Computed values

formula, space group, system, functional, remark, result
SrFeTeO6, C2, temperature: 300, Boltzmann equation in the hybrid HSE06, without scattering by spins, mean lattice thermal conductivity at 300 K by the Boltzmann equation in HSE06 6.24 W/(m K); lattice thermal conductivity in its worst direction at 300 K by the Boltzmann equation in HSE06 3.90 W/(m K); ratio of the best direction's lattice thermal conductivity to the worst's at 300 K by the Boltzmann equation in HSE06 1.91
Ag2HgGeTe4, I-42m, temperature: 300, Boltzmann equation in the hybrid HSE06, k-mesh untested, mean lattice thermal conductivity at 300 K by the Boltzmann equation in HSE06 0.88 W/(m K); lattice thermal conductivity in its worst direction at 300 K by the Boltzmann equation in HSE06 0.87 W/(m K); ratio of the best direction's lattice thermal conductivity to the worst's at 300 K by the Boltzmann equation in HSE06 1.01
TlPbAl3SiO8, Pc, temperature: 300, Boltzmann equation in the hybrid HSE06, -, "mean lattice thermal conductivity at 300 K by the Boltzmann equation in HSE06 1.38 W/(m K); lattice thermal conductivity in its worst direction at 300 K by the Boltzmann equation in HSE06 1.24 W/(m K); ratio of the best direction's lattice thermal conductivity to the worst's at 300 K by the Boltzmann equation in HSE06 1.19; mean width of the phonons, as a share of their frequency, in HSE06 at 300 K 4.9 %; share of the lattice thermal conductivity that is tunnelling between modes at 300 K by the Boltzmann equation in HSE06 45.01 %"
GeSi, P-3m1, temperature: 300, Boltzmann equation in the hybrid HSE06, -, "mean lattice thermal conductivity at 300 K by the Boltzmann equation in HSE06 44.64 W/(m K); lattice thermal conductivity in HSE06 at 300 K in the worst direction 20.95 W/(m K); ratio of the lattice thermal conductivity in HSE06 at 300 K in the best direction to that in the worst 2.7; mean width of the phonons, as a share of their frequency, in HSE06 at 300 K 0.3 %; share of the lattice thermal conductivity that is tunnelling between modes at 300 K by the Boltzmann equation in HSE06 0.47 %"
alpha-strontium metatantalate, -, temperature: 300, Boltzmann equation in the hybrid HSE06, -, "mean lattice thermal conductivity at 300 K by the Boltzmann equation in HSE06 4.85 W/(m K); lattice thermal conductivity in its worst direction at 300 K by the Boltzmann equation in HSE06 3.16 W/(m K); ratio of the best direction's lattice thermal conductivity to the worst's at 300 K by the Boltzmann equation in HSE06 2.35; mean width of the phonons, as a share of their frequency, at 300 K by the Boltzmann equation in HSE06 2.20 %; share of the lattice thermal conductivity that is tunnelling between modes at 300 K by the Boltzmann equation in HSE06 11.93 %"
Sr2ScSbO6, P21/c, temperature: 300, Boltzmann equation in the hybrid HSE06, -, "mean lattice thermal conductivity at 300 K by the Boltzmann equation in HSE06 3.64 W/(m K); lattice thermal conductivity in its worst direction at 300 K by the Boltzmann equation in HSE06 3.53 W/(m K); ratio of the best direction's lattice thermal conductivity to the worst's at 300 K by the Boltzmann equation in HSE06 1.08; mean width of the phonons, as a share of their frequency, at 300 K by the Boltzmann equation in HSE06 2.48 %; share of the lattice thermal conductivity that is tunnelling between modes at 300 K by the Boltzmann equation in HSE06 13.66 %"